TiHfCP [P3m1] was studied in r2SCAN meta-GGA, where its V/N equals 14.0 Å^3/atom.
Within r2SCAN meta-GGA, Sr3ErCrO6 [R-3c] (remark: 4f moments left out) is found to have a total magnetic moment per atom of 0.00 μ_B/atom.
Within r2SCAN+rVV10, Tl2CuAuS2 [C2/m] is found to have a total magnetic moment per atom of 0.00 μ_B/atom.
ZrTiTlC [P-3m1] was studied in PBEsol with the coupling to phonons, where its γ equals 3.16 mJ/(mol K²).